Simulation summary

Li5GaF8 [Cmmm]
functional: DFT-r2SCAN
magnetic moment per formula unit: 0.00 μB

tetragonal MnKCs2F6 [I4/mmm, tetragonal]
functional: DFT-PBE
magnetic moment per formula unit: 4.0 μB